Formula  Symmetry  Case  Theory  Remark  Result
C14H13F3O5  P-1  -  r²SCAN+rVV10  -  energy of formation -0.50 eV/atom
LaPt2GeSb  P4/nmm  -  PBEsol+SOC  -  density of states within about 0.2 eV of the Fermi level 0.382 states/eV per atom
NbTe  P-6m2  -  OFR2  -  density of states within about 0.4 eV of the Fermi level 0.675 states/eV per atom
C14H14Cl2CuN2O  P2_1  -  r²SCAN+rVV10  -  mean Bader basin volume (N) 13.2 Å³; mean Bader basin volume (H) 5.8 Å³; mean Bader basin volume (Cu) 10.9 Å³; mean Bader basin volume (C) 10.4 Å³; mean Bader basin volume (O) 15.9 Å³; mean Bader basin volume (Cl) 31.2 Å³
Imma Zn2SnO4(011) [spinel (111)] on I-42d MgGeP2(100)  -  -  r²SCAN+rVV10  -  work of separation 2.24 J/m²; shortest distance across 1.63 Å; interface dipole 1.37 eV
Ca4(CN2)N2  Pnma  N vacancy defect, 4c site (0.5, 0.25, 0.62), most favorable growth conditions for this defect  r²SCAN with HSE06 band edges  further charges may be stable  formation energy with Fermi level at valence band top (charge +2) -1.76 eV; formation energy with Fermi level at valence band top (charge +1) -0.60 eV
Li2Ca6Mg3ZrS12  C2/m  -  DFT (r2SCAN)  -  density 2.73 g/cm³; energy above competing phases 34 meV/atom; cohesive energy 4.62 eV/atom
Nb2WO6  P4_2/mnm  -  r²SCAN+U  -  energy of formation -2.58 eV/atom
Zr2Pd2CuAuIn2  P-4m2  -  DFT (r2SCAN)  -  states at the Fermi level 0.39 per eV per atom
VFePt2  Pmmn  -  DFT (r2SCAN)  -  net moment 0.40 μB/atom
Ge2TeSe4S2  C2  -2% uniaxial strain along [010]  rVV10  -  density of states within about 0.2 eV of the Fermi level 0.202 states/eV per atom; energy relative to the unstrained cell 2.015 meV/atom; uniaxial stress, positive in tension -1.338 GPa
Y3Au2Ga  P4/mmm  (1 1 0)-oriented surface, 10.0 Å thick film  hybrid DFT (HSE06)  -  work function 3.49 eV
LaIrSe3  Pnma  -  r²SCAN shifted to the HSE06 gap  -  calculated onset above band gap 0.45 eV; onset of direct absorption at 10 per μm 1.74 eV; direct absorption at 589 nm 35 per μm; efficiency of an ideal solar cell 0.5 μm thick by direct absorption 23.2 %
PdNi3B2  Fmm2  -  BEEF-vdW  -  density of states within about 0.2 eV of the Fermi level 0.596 states/eV per atom
Ra2CdNpO6  Fm-3m  -  r²SCAN+U  -  energy above hull 0.0 meV/atom; density 9.06 g/cm³
Sr2PdCuP2  P-6m2  -  DFT-PBEsol  without LO-TO splitting  top optical phonon 320 cm-1
a-Al25Si12.5O62.5  -  C replacing O  hybrid DFT (HSE06)  this method missed its lab check; a learned potential made the glass; HSE06 spreads holes too much in silica  standard deviation over sites of the vertical level above valence band (charge +2 to +1) 0.63 eV; standard deviation over sites of the vertical level above valence band (charge +1 to 0) 0.22 eV; standard deviation over sites of the vertical level above valence band (charge 0 to +1) 0.27 eV; standard deviation over sites of the vertical level above valence band (charge 0 to -1) 0.81 eV; standard deviation over sites of the vertical level above valence band (charge -1 to 0) 0.48 eV; standard deviation over sites of the vertical level above valence band (charge -1 to -2) 0.67 eV
Pd3Pt2Zn2  C2/m  -  DFT (r2SCAN)  -  energy of formation -0.37 eV/atom
In2PSb  R3m  -  N12  -  lowest optical phonon at the zone centre (negative if imaginary) 28.98 cm⁻¹
Sc2Te3  Fddd  -  HSE06+SOC  -  undoped Seebeck coefficient (c, 300 K) 64 μV/K; undoped Seebeck coefficient (c, 600 K) 21 μV/K; undoped Seebeck coefficient (c, 900 K) 11 μV/K
Li3CeTh2Te6  C2/m  -  r²SCAN+rVV10  -  electrons per atom (filled shells, Te 5s) 1.7; band centre from the Fermi level (filled shells, Te 5s) -11.85 eV; electrons per atom (filled shells, Te 5p) 4.6; band centre from the Fermi level (filled shells, Te 5p) -3.50 eV
Sc2V3Si4  P2_1/c  -  DFT (r2SCAN)  -  net moment 0.00 μB/atom
Mg3GeS2Se2  Cmmm  -  DFT-PBEsol  -  bulk modulus 71 GPa
TeSe2  C2  neutral Te self-interstitial, 24-atom host supercell  rVV10  -  calculated gap between filled and empty levels 0.054 eV
In2O3  C2/m  at 5 gigapascals  SCAN+rVV10  -  hole mass (harmonic mean over directions) 1.202 m_e
Mg2Al2S5  P-3m1  -  r²SCAN+rVV10  -  quadrupole coupling size (Al) 9.13 MHz; highest NQR line (Al) 2.74 MHz
LaSnSbO6  P312  temperature: 300 K  DFT (r2SCAN)  -  frequency below which heat is carried (50%) 69 cm-1; frequency below which heat is carried (90%) 201 cm-1
Ag2CrO2  P-3m1  -  r²SCAN+U  -  unscreened plasma energy of free electrons 3.88 eV; least unscreened plasma energy over polarisations 2.20 eV; lowest plasmon 2.23 eV; width of clear window above plasmon 0.00 eV; sunlight absorbed by an opaque piece 55 %; daylight through a 10 nm film 81 %
rhombohedral Lu6MoO12  R-3  -  DFT-PBEsol  -  hole mass (harmonic mean over directions) 2.012 m_e
Cs2KZnF6  Fm-3m  -  DFT (r2SCAN)  -  electrons per atom (filled shells, Cs 5p) 5.9; band centre from the Fermi level (filled shells, Cs 5p) -5.12 eV; electrons per atom (filled shells, K 3p) 6.0; band centre from the Fermi level (filled shells, K 3p) -10.30 eV; electrons per atom (filled shells, Zn 3d) 9.7; band centre from the Fermi level (filled shells, Zn 3d) -4.58 eV
NiVSbO6  P-31c  -  r²SCAN+U shifted to the HSE06 gap  -  calculated onset above band gap 0.06 eV; onset of direct absorption at 10 per μm 2.79 eV; direct absorption at 589 nm 0.00 per μm; efficiency of an ideal solar cell 0.5 μm thick by direct absorption 10.4 %
Bi2W2O9  Pbcn  Bi-on-W antisite  r²SCAN with HSE06 band edges  -  emission width at 300 K (electron capture at charge 0) 0.68 eV